r2SCAN+U gives Mg14ZnCoO16 in P4/mmm, no. 123 (at 600 K) a lattice thermal conductivity of 13 W/(m K), an isotopically pure lattice thermal conductivity of 13 W/(m K), a lattice thermal conductivity in 100 nm grains of 7.6 W/(m K), a lattice thermal diffusivity of 3.1 mm²/s, an isochoric heat capacity of 4.10 MJ/(m³ K) and a heat capacity weighted anharmonic linewidth percent of frequency of 2.4.
r2SCAN meta-GGA predicts that FeAl3 in P42/mnm, no. 136 (at 600 K) has a lattice thermal conductivity of 4.3 W/(m K), an isotopically pure lattice thermal conductivity of 4.4 W/(m K), a lattice thermal conductivity in 100 nm grains of 3.4 W/(m K), a lattice thermal diffusivity of 1.7 mm²/s, an isochoric heat capacity of 2.61 MJ/(m³ K) and a heat capacity weighted anharmonic linewidth percent of frequency of 2.7.
r2SCAN meta-GGA gives MnCr2Se4 in C2/m, no. 12 (at 300 K) a lattice thermal conductivity (a) of 2.9 W/(m K), a lattice thermal conductivity (b) of 5.9 W/(m K) and a lattice thermal conductivity (c) of 4.2 W/(m K).
r2SCAN meta-GGA predicts that YAlO3 in Pnma (at 600 K) has a lattice thermal conductivity (a) of 5.0 W/(m K), a lattice thermal conductivity (b) of 6.0 W/(m K) and a lattice thermal conductivity (c) of 5.8 W/(m K).
r2SCAN+U gives YBiFe2O6 in R3, no. 146 (at 300 K) a lattice thermal conductivity of 3.8 W/(m K), an isotopically pure lattice thermal conductivity of 3.8 W/(m K), a lattice thermal conductivity in 100 nm grains of 2.5 W/(m K), a lattice thermal diffusivity of 1.4 mm²/s, an isochoric heat capacity of 2.80 MJ/(m³ K) and a heat capacity weighted anharmonic linewidth percent of frequency of 3.8.
r2SCAN meta-GGA gives Hf2TiPt4Sb4 in I-42m, no. 121 (at 600 K) a lattice thermal conductivity (a) of 5.1 W/(m K), a lattice thermal conductivity (b) of 5.1 W/(m K) and a lattice thermal conductivity (c) of 4.6 W/(m K).
r2SCAN+U gives calcium-ferrite-type CaCr2O4 (at 300 K) a lattice thermal conductivity (a) of 14 W/(m K), a lattice thermal conductivity (b) of 31 W/(m K) and a lattice thermal conductivity (c) of 16 W/(m K).
r2SCAN meta-GGA predicts that strontianite (SrCO3) in Pnma, no. 62 (at 600 K) has a lattice thermal conductivity (b) of 1.8 W/(m K) and a lattice thermal conductivity (c) of 1.9 W/(m K).
r2SCAN+U gives CoCrO4 in Cmcm, no. 63 (at 300 K) a lattice thermal conductivity (a) of 11 W/(m K), a lattice thermal conductivity (b) of 7.5 W/(m K) and a lattice thermal conductivity (c) of 7.4 W/(m K).
r2SCAN meta-GGA gives double perovskite Ca2ScTaO6 (at 300 K) a lattice thermal conductivity (a) of 5.1 W/(m K), a lattice thermal conductivity (b) of 4.6 W/(m K) and a lattice thermal conductivity (c) of 5.2 W/(m K).
r2SCAN meta-GGA gives CaAl2S4 in Pnma (at 300 K) a lattice thermal conductivity (a) of 3.1 W/(m K), a lattice thermal conductivity (b) of 3.8 W/(m K) and a lattice thermal conductivity (c) of 4.4 W/(m K).
r2SCAN+U gives NiAu2GaO6 in C2/c, no. 15 (at 600 K) a lattice thermal conductivity of 5.7 W/(m K), an isotopically pure lattice thermal conductivity of 5.7 W/(m K), a lattice thermal conductivity in 100 nm grains of 4.1 W/(m K), a lattice thermal diffusivity of 1.7 mm²/s, an isochoric heat capacity of 3.39 MJ/(m³ K) and a heat capacity weighted anharmonic linewidth percent of frequency of 3.4.
r2SCAN meta-GGA predicts that Au2Ga2Se3S in C2, no. 5 (at 600 K) has a lattice thermal conductivity of 0.48 W/(m K), an isotopically pure lattice thermal conductivity of 0.48 W/(m K), a lattice thermal conductivity in 100 nm grains of 0.40 W/(m K), a lattice thermal diffusivity of 0.28 mm²/s, an isochoric heat capacity of 1.70 MJ/(m³ K) and a heat capacity weighted anharmonic linewidth percent of frequency of 6.8.
r2SCAN+U predicts that MnPtGeO6 in P-31c, no. 163 (at 600 K) has a lattice thermal conductivity of 6.5 W/(m K), an isotopically pure lattice thermal conductivity of 6.5 W/(m K), a lattice thermal conductivity in 100 nm grains of 5.2 W/(m K), a lattice thermal diffusivity of 1.7 mm²/s, an isochoric heat capacity of 3.89 MJ/(m³ K) and a heat capacity weighted anharmonic linewidth percent of frequency of 2.4.
r2SCAN+rVV10 gives AgCuCdSiTe4 in I-4, no. 82 (at 300 K) a lattice thermal conductivity (a) of 2.0 W/(m K), a lattice thermal conductivity (b) of 2.0 W/(m K) and a lattice thermal conductivity (c) of 1.7 W/(m K).
r2SCAN meta-GGA predicts that RuSi2 in Cmce, no. 64 (at 600 K) has a lattice thermal conductivity of 9.6 W/(m K), an isotopically pure lattice thermal conductivity of 9.8 W/(m K), a lattice thermal conductivity in 100 nm grains of 6.9 W/(m K), a lattice thermal diffusivity of 3.4 mm²/s, an isochoric heat capacity of 2.84 MJ/(m³ K) and a heat capacity weighted anharmonic linewidth percent of frequency of 0.86.